[DFT (r2SCAN)] AlS (space group R3m): modulus of rigidity = 16 GPa, Young's modulus (Y) = 40 GPa
[r2SCAN+rVV10] Ba₃GeO (space group Pm3̄m): modulus of rigidity = 29.0 GPa, Young's modulus (Y) = 71.4 GPa, Poisson ratio = 0.23, crystal density = 5.45 g/cm^3, bulk modulus −V(∂P/∂V) = 44.3 GPa, universal anisotropy index A^U = 0.07
[DFT (r2SCAN)] SrCoAl6 (space group P4/mmm): modulus of rigidity = 50.5 GPa, Young's modulus (Y) = 125 GPa, Poisson ratio = 0.24, crystal density = 3.39 g/cm^3, bulk modulus −V(∂P/∂V) = 78.6 GPa, universal anisotropy index A^U = 0.03
[r2SCAN+U] Ti2B3O8 (space group C2): modulus of rigidity = 132 GPa, Young's modulus (Y) = 334 GPa
[DFT (r2SCAN)] Mg2Ga3Al2 (space group P-1): modulus of rigidity = 13.1 GPa, Young's modulus (Y) = 36.6 GPa, Poisson ratio = 0.40, crystal density = 4.07 g/cm^3, bulk modulus −V(∂P/∂V) = 59.9 GPa, universal anisotropy index A^U = 3.3
[r2SCAN+rVV10] C36H30N4 (space group P-1): modulus of rigidity = 5.6 GPa, Young's modulus (Y) = 14.3 GPa, Poisson ratio = 0.27, crystal density = 1.30 g/cm^3, bulk modulus −V(∂P/∂V) = 10.0 GPa, universal anisotropy index A^U = 2.1
[DFT (r2SCAN)] Mn2Ni9In (space group P4/mmm): modulus of rigidity = 87.1 GPa, Young's modulus (Y) = 225 GPa, Poisson ratio = 0.29, crystal density = 8.94 g/cm^3, bulk modulus −V(∂P/∂V) = 181 GPa, universal anisotropy index A^U = 1.1
[r2SCAN+U] CsMnCl₃·2H₂O (space group Pcca): modulus of rigidity = 8.9 GPa, Young's modulus (Y) = 23.1 GPa, Poisson ratio = 0.30, crystal density = 2.89 g/cm^3, bulk modulus −V(∂P/∂V) = 18.3 GPa, universal anisotropy index A^U = 0.93 [observed: density = 2.89 g/cm³ (X-ray density)]
[DFT (r2SCAN)] Sc₂SbSe (space group P4/mmm): modulus of rigidity = 47.4 GPa, Young's modulus (Y) = 118 GPa, Poisson ratio = 0.24, crystal density = 5.23 g/cm^3, bulk modulus −V(∂P/∂V) = 76.9 GPa, universal anisotropy index A^U = 0.87
[DFT (r2SCAN)] Li₂EuGeS₄ (space group I4̄2m): modulus of rigidity = 27 GPa, Young's modulus (Y) = 67 GPa
[DFT (r2SCAN)] CaPd2CuAs (space group P4/nmm): modulus of rigidity = 33.0 GPa, Young's modulus (Y) = 89.4 GPa, Poisson ratio = 0.35, crystal density = 7.29 g/cm^3, bulk modulus −V(∂P/∂V) = 96.8 GPa, universal anisotropy index A^U = 0.71
[DFT (r2SCAN)] Sc₃MgC₄ (space group Immm): modulus of rigidity = 115 GPa, Young's modulus (Y) = 273 GPa, Poisson ratio = 0.19, crystal density = 3.55 g/cm^3, bulk modulus −V(∂P/∂V) = 145 GPa, universal anisotropy index A^U = 0.17
[r2SCAN+rVV10] Y₆AuTe₂ (space group Pnma): modulus of rigidity = 31.0 GPa, Young's modulus (Y) = 79.8 GPa, Poisson ratio = 0.29, crystal density = 6.39 g/cm^3, bulk modulus −V(∂P/∂V) = 62.5 GPa
[DFT (r2SCAN)] Y2IrB6 (space group Pbam): modulus of rigidity = 168 GPa, Young's modulus (Y) = 396 GPa, Poisson ratio = 0.18, crystal density = 7.47 g/cm^3, bulk modulus −V(∂P/∂V) = 207 GPa, universal anisotropy index A^U = 0.11
[DFT (r2SCAN)] Nb₅Mo (space group Cmmm): modulus of rigidity = 21.5 GPa, Young's modulus (Y) = 62.0 GPa, Poisson ratio = 0.44, crystal density = 8.84 g/cm^3, bulk modulus −V(∂P/∂V) = 187 GPa, universal anisotropy index A^U = 7.6
[DFT (r2SCAN)] Sc₂Pt₃Cu₂ (space group C2/m): modulus of rigidity = 26.9 GPa, Young's modulus (Y) = 75.7 GPa, Poisson ratio = 0.41, crystal density = 12 g/cm^3, bulk modulus −V(∂P/∂V) = 136 GPa, universal anisotropy index A^U = 9.2